- S1 Se1 Zr1 (space group P6_3mc), neutral Se vacancy (VSe), 24-atom host supercell, chemical potentials taken from the elemental phases: r2SCAN+D3(BJ) defect formation enthalpy ΔHf 3.76 eV
- Ge2 H1 La2 Sc2 (space group I4/mmm): r²SCAN reflectance at 450 nm 42 %, reflectance at 550 nm 45 %, reflectance at 633 nm 46 %, reflectance at 650 nm 47 %
- S3 V2 (space group P2_1/m): r2SCAN shifted to the HSE06 gap refractive index for 589 nm light polarised parallel to the b-axis 3.30, principal refractive index at 589 nm (24° from a) 3.63, refractive index at 589 nm at 37° to the c axis 4.70
- MoN(0001)–Fe(110) interface: r2SCAN+rVV10 W_sep 4.28 J/m², work of adhesion Wad (at most 2γ_metal) 4.28 J/m², contact angle 59.5 °, interfacial separation 1.20 Å